r2SCAN+U run on tetragonal FeZn3La8Ba4O20 (space group P-42m, #111) finished: cell volume = 554.8 Å³, number of formula units Z = 1
DFT (r2SCAN) run on rhombohedral Al2In3P2Sb3 (space group R3m, #160) finished: cell volume (hexagonal axes, 30 atoms) = 868.6 Å³
hybrid DFT (HSE06) run on double perovskite TaInSr2O6 finished: cell volume = 267.6 Å³, number of atoms in the cell = 20
DFT (r2SCAN) run on diamond (carbon) finished: cell volume = 45.04 Å³, number of atoms in the cell = 8, volume per atom = 5.630 Å³
PBEsol+U run on rhombohedral BTO finished: cell volume (hexagonal axes) = 190.6 Å³, number of formula units Z = 3
DFT-PBEsol run on VMo3 (space group Fm-3m) finished: cell volume (16 atoms) = 234.5 Å³
DFT-PBEsol run on GaAlBiSb (space group Cc) finished: cell volume (16 atoms) = 485.2 Å³
PET-OMAD-S (machine-learned potential) run on hexagonal Sn2AlN (space group P63/mmc, #194) finished: cell volume = 145.3 Å³, number of formula units Z = 2, volume per atom = 18.16 Å³
MACE-MPA-0 (machine-learned potential) run on tetragonal silver niobate (space group P4/mbm, #127) finished: cell volume (10 atoms) = 127.3 Å³, volume per atom = 12.73 Å³
r2SCAN+rVV10 run on triclinic NbS2BrCl (space group P-1, #2) finished: cell volume (10 atoms) = 231.1 Å³
DFT-PBEsol run on hexagonal AlCr6SiC4 (space group P-6m2, #187) finished: cell volume = 118.8 Å³, number of formula units Z = 1
DFT-PBE run on rhombohedral LuSc3B4O12 (space group R32, #155) finished: cell volume (hexagonal axes) = 644.4 Å³, number of atoms in the cell = 60